amorphous 65.8HfO2–24.2Al2O3–9.9TiO2 (mol%) by r²SCAN+rVV10 (remark: a learned potential made the glass) => constant-volume specific heat (harmonic approximation, 500 K) 0.442 J g⁻¹ K⁻¹, constant-volume specific heat (harmonic approximation, 600 K) 0.460 J g⁻¹ K⁻¹
a-Ge30Se36Te34 by r²SCAN+rVV10 (remark: a learned potential made the glass) => constant-volume specific heat (harmonic approximation, 500 K) 0.262 J g⁻¹ K⁻¹, constant-volume specific heat (harmonic approximation, 600 K) 0.263 J g⁻¹ K⁻¹
amorphous 40ZnO–39SnO2–21MgO (mol%) by r²SCAN+rVV10 (remark: a learned potential made the glass) => constant-volume specific heat (harmonic approximation, 500 K) 0.539 J g⁻¹ K⁻¹, constant-volume specific heat (harmonic approximation, 600 K) 0.556 J g⁻¹ K⁻¹
amorphous 44.4In2O3–16.9Ga2O3–22.6SnO2–16.1WO3 (mol%) by r²SCAN+rVV10 (remark: a learned potential made the glass) => constant-volume specific heat (harmonic approximation, 500 K) 0.434 J g⁻¹ K⁻¹, constant-volume specific heat (harmonic approximation, 600 K) 0.448 J g⁻¹ K⁻¹
amorphous 34.2Nb2O5–65.8TiO2 (mol%) by r²SCAN+rVV10 (remark: a learned potential made the glass) => constant-volume specific heat (harmonic approximation, 100 K) 0.215 J g⁻¹ K⁻¹, constant-volume specific heat (harmonic approximation, 150 K) 0.337 J g⁻¹ K⁻¹, constant-volume specific heat (harmonic approximation, 200 K) 0.432 J g⁻¹ K⁻¹, constant-volume specific heat (harmonic approximation, 250 K) 0.504 J g⁻¹ K⁻¹, constant-volume specific heat (harmonic approximation, 300 K) 0.557 J g⁻¹ K⁻¹, constant-volume specific heat (harmonic approximation, 400 K) 0.627 J g⁻¹ K⁻¹
Fe55Y20B13Si12 metallic glass by r²SCAN (remark: a learned potential made the glass) => constant-volume specific heat (harmonic approximation, 500 K) 0.450 J g⁻¹ K⁻¹, constant-volume specific heat (harmonic approximation, 600 K) 0.456 J g⁻¹ K⁻¹
amorphous Si68Mg32 oxide by r²SCAN+rVV10 (remark: a learned potential made the glass) => constant-volume specific heat (harmonic approximation, 100 K) 0.276 J g⁻¹ K⁻¹, constant-volume specific heat (harmonic approximation, 150 K) 0.441 J g⁻¹ K⁻¹, constant-volume specific heat (harmonic approximation, 200 K) 0.577 J g⁻¹ K⁻¹, constant-volume specific heat (harmonic approximation, 250 K) 0.688 J g⁻¹ K⁻¹, constant-volume specific heat (harmonic approximation, 300 K) 0.779 J g⁻¹ K⁻¹, constant-volume specific heat (harmonic approximation, 400 K) 0.913 J g⁻¹ K⁻¹
amorphous Al48Zr31La21 oxynitride with 13% N by r²SCAN+rVV10 (remark: a learned potential made the glass) => constant-volume specific heat (harmonic approximation, 100 K) 0.184 J g⁻¹ K⁻¹, constant-volume specific heat (harmonic approximation, 150 K) 0.288 J g⁻¹ K⁻¹, constant-volume specific heat (harmonic approximation, 200 K) 0.371 J g⁻¹ K⁻¹, constant-volume specific heat (harmonic approximation, 250 K) 0.436 J g⁻¹ K⁻¹, constant-volume specific heat (harmonic approximation, 300 K) 0.485 J g⁻¹ K⁻¹, constant-volume specific heat (harmonic approximation, 400 K) 0.549 J g⁻¹ K⁻¹